barium tritelluride (BaTe3) (No. 113) was studied in optB86b-vdW, where its net magnetization equals 0.00 μB per atom.
MgZn2TeO6 (R3) was studied in DFT (r2SCAN), where its net magnetization equals 0.00 μB per atom.
Within r²SCAN+rVV10, CdPdCl6 (No. 148) is found to have a net magnetization of 0.00 μB per atom.
BaNbF7 (No. 146) was studied in DFT (r2SCAN), where its net magnetization equals 0.00 μB per atom.
HgIr2S4 (No. 227) was studied in DFT (r2SCAN), where its net magnetization equals 0.00 μB per atom.
Within DFT (PBE), Ba2Pt3O8 (No. 166) is found to have a net magnetization of 0.00 μB per atom.
Within r²SCAN+rVV10, Bi4CdTe7 (No. 164) is found to have a net magnetization of 0.00 μB per atom.
ordered MnCo2Ge0.5Si0.5 (No. 123) was studied in DFT (PBE), where its net magnetization equals 1.25 μB per atom.
L21 Fe2HfSi was studied in DFT (r2SCAN), where its net magnetization equals 0.00 μB per atom.
Within DFT (r2SCAN), K2BaSiO4 (No. 140) is found to have a net magnetization of 0.00 μB per atom.
Within DFT (PBE), yttrium(III) selenide (Y2Se3) (No. 70) is found to have a net magnetization of 0.00 μB per atom.
Cs2PdClF3 (Amm2) was studied in r²SCAN+rVV10, where its net magnetization equals 0.00 μB per atom.
Within DFT (r2SCAN), Hf3CuAu2In3 (P-4m2) is found to have a net magnetization of 0.00 μB per atom.
CsSrRu4As4 (No. 123) was studied in r²SCAN+rVV10, where its net magnetization equals 0.00 μB per atom.
Within DFT (r2SCAN), Sr3Pb5TeBr14 (Imm2) is found to have a net magnetization of 0.00 μB per atom.
Within DFT (r2SCAN), Re4Cu3C (No. 187) is found to have a net magnetization of 0.00 μB per atom.